Compound	Symmetry	Method	Result
olivine-type CoLiAsO₄	-	r2SCAN+U	Li RMS displacement per axis at 0 K 0.097 Å; Co RMS displacement per axis at 0 K 0.041 Å; As RMS displacement per axis at 0 K 0.035 Å; O RMS displacement per axis at 0 K 0.058 Å
Te₂SO₇	Pmn2₁, #31	r2SCAN+rVV10	Te RMS displacement per axis at 0 K 0.035 Å; S RMS displacement per axis at 0 K 0.044 Å; O RMS displacement per axis at 0 K 0.063 Å
Cu2InGaS4	I-42m	DFT (r2SCAN)	Cu RMS displacement per axis at 0 K 0.053 Å; In RMS displacement per axis at 0 K 0.041 Å; Ga RMS displacement per axis at 0 K 0.043 Å; S RMS displacement per axis at 0 K 0.050 Å
CeRbSe₂	R3̄m, #166	r2SCAN+rVV10	Rb RMS displacement per axis at 0 K 0.052 Å; Ce RMS displacement per axis at 0 K 0.037 Å; Se RMS displacement per axis at 0 K 0.045 Å